First-principles data

Ca4S3Cl2 (C2/m) was studied in r2SCAN+rVV10 shifted to the HSE06 gap, where its refractive index at 589 nm (at 55° from c) equals 1.95, its refractive index at 589 nm (at 24° from a) equals 2.00 and its refractive index at 589 nm (along b) equals 2.01. Within r2SCAN shifted to the HSE06 gap, BaPr2Sc2O7 (P42/mnm) is found to have a refractive index at 589 nm (across c) of 2.05 and a refractive index at 589 nm (along c) of 2.07. Within r2SCAN+rVV10 shifted to the HSE06 gap, C14H15NO2S (P-1) is found to have a refractive index at 589 nm (at 19° from b) of 1.71, a refractive index at 589 nm (at 34° from a) of 1.83 and a refractive index at 589 nm (at 49° from c) of 1.92. SrGaAlSe4 (P4/nbm) was studied in r2SCAN+rVV10 shifted to the HSE06 gap, where its refractive index at 589 nm (across c) equals 2.43 and its refractive index at 589 nm (along c) equals 2.62. Within r2SCAN shifted to the HSE06 gap, BaTbIO6 (P312) is found to have a refractive index at 589 nm (across c) of 1.82 and a refractive index at 589 nm (along c) of 1.76. Within r2SCAN+U+rVV10 shifted to the HSE06 gap, Cs2WOCl5 (I4mm) is found to have a refractive index at 589 nm (across c) of 1.90 and a refractive index at 589 nm (along c) of 1.93. CaHfV2O8 (I-4m2) was studied in r2SCAN shifted to the HSE06 gap, where its refractive index at 589 nm (across c) equals 2.10 and its refractive index at 589 nm (along c) equals 2.29. Within r2SCAN shifted to the HSE06 gap, MgHfWO6 (P42nm) is found to have a refractive index at 589 nm (across c) of 2.20 and a refractive index at 589 nm (along c) of 2.28. Within r2SCAN shifted to the HSE06 gap, Cu2In2O5 (P2/c) is found to have a refractive index at 589 nm (along b) of 2.13, a refractive index at 589 nm (at 11° from a) of 2.29 and a refractive index at 589 nm (at 12° from c) of 2.29. LiAgC2 (P-6m2) was studied in r2SCAN shifted to the HSE06 gap, where its refractive index at 589 nm (across c) equals 2.04 and its refractive index at 589 nm (along c) equals 2.43. Within r2SCAN+rVV10 shifted to the HSE06 gap, RbMnPuS3 (Cmcm) is found to have a refractive index at 589 nm (along a) of 2.53, a refractive index at 589 nm (along b) of 2.10 and a refractive index at 589 nm (along c) of 2.56. Within r2SCAN shifted to the HSE06 gap, wadeite-type Rb2TiSi3O9 is found to have a refractive index at 589 nm (across c) of 1.72 and a refractive index at 589 nm (along c) of 1.77. Ba3Ti4O9 (C2) was studied in r2SCAN+U shifted to the HSE06 gap, where its refractive index at 589 nm (along b) equals 2.85, its refractive index at 589 nm (at 41° from a) equals 3.08 and its refractive index at 589 nm (at 19° from c) equals 3.45. Within r2SCAN+U shifted to the HSE06 gap, NaNi(CO3)(SO4) (P21) is found to have a refractive index at 589 nm (along b) of 1.57, a refractive index at 589 nm (at 9° from a) of 1.86 and a refractive index at 589 nm (nearly perpendicular to the ab plane) of 2.50. HoCrTeO6 (P-31c) was studied in r2SCAN+U shifted to the HSE06 gap, where its refractive index at 589 nm (across c) equals 2.00 and its refractive index at 589 nm (along c) equals 1.91. Within r2SCAN+U shifted to the HSE06 gap, LiWSb2O8 (Cmmm) is found to have a refractive index at 589 nm (along a) of 2.33, a refractive index at 589 nm (along b) of 2.21 and a refractive index at 589 nm (along c) of 2.27.